1. Ruddlesden-Popper Sr3Cr2O7: r²SCAN+U+rVV10 cell volume V 291.1 Å³, number of formula units Z 2
2. Pb2LaIrO6 [R-3]: PBE conventional cell volume (hexagonal axes) 464.7 Å³, number of formula units Z 3, volume per atom 15.49 Å³
3. indium nitride (InN): PBEsol unit cell volume 61.57 Å³, number of atoms in the cell 4
4. D03 Mg3La: r2SCAN cell volume (Z = 4) 422.0 Å³, volume per atom 26.37 Å³
5. HfTa4W2C7 [No. 160]: PBEsol cell volume (hexagonal axes, Z = 3) 457.7 Å³, volume per atom 10.90 Å³
6. Sr2TiSnO6 [Fm-3m]: MACE-MPA-0 (machine-learned potential) unit cell volume (40 atoms) 519.9 Å³
7. C49 zirconium disilicide: optB88-vdW cell volume (Z = 4) 204.4 Å³
8. CaPbGe2O6 [No. 225]: HSE06 cell volume V (40 atoms) 434.3 Å³, volume per atom 10.86 Å³